formula	space group	method	driving force (−ΔE) for reaction with solid copper [eV per Cu atom]	first-step mass gain due to Cu uptake [%]
Ga4Ti5O16	C2/m, #12	r2SCAN	0.00	0.0